DFT results

| Crystal | Space group | Case | Method | Remark | Result | observed |
|---|---|---|---|---|---|---|
| sudburyite (palladium antimonide) | - | - | WC | - | mean density of states in a window of roughly ±0.2 eV centred on EF 0.469 states/eV per atom; Fermi-surface average of vF 7.606 10⁵ m/s | - |
| BaAg2ZrS4 | I222 | - | r2SCAN+rVV10 and r2SCAN | - | frequency of the strongest Raman-active phonon 354 cm^-1; percentage contribution of the strongest mode to the total integrated Raman intensity 37; Raman efficiency (strongest line) 3300 ×10⁻⁹ per cm per sr; Raman scattering efficiency integrated over the whole spectrum 8900 ×10⁻⁹ per cm per sr; average high-frequency dielectric constant ε∞ 6.52 | - |
| (10-14) MnSnF6 surface | R-3, #148 | terminated by F over F, from the bulk band edges | HSE | - | surface electron affinity (EA) 4.81 eV | - |
| WNi4Pt5 | P4/mmm | - | r²SCAN | - | mean atoms-in-molecules (AIM) basin volume for W 12.9 Å^3; mean atoms-in-molecules (AIM) basin volume for Ni 10.1 Å^3; mean atoms-in-molecules (AIM) basin volume for Pt 16.5 Å^3 | - |
| Ti6N | P-31m, #162 | interstitial F (F_i) | r²SCAN | - | binding energy of a single interstitial F atom 4.20 eV; V(host + one F atom) − V(host) 3.5 Å^3; net cell magnetic moment change ΔM for one added F atom 0.00 μB | - |
| MgMn3Te4 | P-4m2, #115 | - | r2SCAN+rVV10 | - | magnetic moment per atom 0.00 Bohr magnetons per atom | - |
| LaCm(PO4)2 | I-4m2, #119 | - | r²SCAN | - | energy above the ground-state hull 31 meV per atom; cohesive energy of the solid 6.30 eV per atom; density ρ 5.96 g/cm3; M_tot 7 μB per formula unit; energy of formation including the spin-orbit interaction -3.188 eV per atom | - |
| Ca2OTe | P4/nmm, #129 | - | GGA-PBEsol | - | formation energy from the elements -2.34 eV per atom | - |
| (010) indium niobate surface | P2/c, #13 | 17.4 Å film | GGA-PBEsol | - | surface electron affinity (EA) 3.80 eV | - |
| silicon disulfide | P4_2/nmc, #137 | - | r²SCAN | - | density ρ 2.33 g/cm3; formation energy ΔEcp relative to the most competing phases 75 meV per atom; cohesive energy of the solid 4.21 eV per atom | SiS2 (Ibam): cohesive energy = 4.21 eV per atom (heats of formation); SiS2 (orthorhombic, Ibam): density = 2.04 g/cm³ |
| CuAl | P2_13, #198 | - | GGA-PBEsol | - | magnetic moment per atom 0.00 Bohr magnetons per atom | - |
| K2Mg2AsP | P4mm, #99 | Mg antisite on the K site (Mg_K), site 1b at 0.5 0.5 0.28 | r2SCAN+rVV10 with HSE06 band edges | - | ZPL position for hole capture by a center of charge 0 1.51 eV; relaxation energy for hole capture in charge state 0 0.49 eV; average phonon energy for hole capture in charge state 0 20 meV; Huang–Rhys factor (lower bound) for hole capture in the 0 charge state 24.1; crossing-point barrier for nonradiative multiphonon hole capture by the center in charge state 0 0.53 eV; free-to-bound emission peak (radiative hole capture, initial q = 0) 1.02 eV | - |
| MgGa2SnN4 | Pmm2, #25 | - | GGA-PBEsol | doubtful | harmonic mean of the directional hole effective masses 1.208 m₀ | - |
| Ga5As3Se3 | Pmm2, #25 | - | r²SCAN | - | lowest optical phonon frequency at Γ (imaginary shown as negative) 46.89 cm^-1; mean κ_lat (T = 300 K) 10.13 W/mK; direction-averaged lattice contribution to the thermal conductivity at room temperature with every element isotopically pure 10.43 W/mK | - |
| cubic TmIn3 (110) contact to orthorhombic SrHfO3 (001) | - | - | r2SCAN+rVV10 with HSE06 band edges | this method failed a lab check: a barrier's change between two metals on one substrate; 4f levels left out | Schottky barrier Φn 1.19 eV; Schottky barrier Φp 4.56 eV | - |
| Pt3Rh2CuAl6 | Cmmm, #65 | - | LAK | doubtful: it includes the strain energy of another functional's geometry | formation energy from the elements -0.91 eV per atom | - |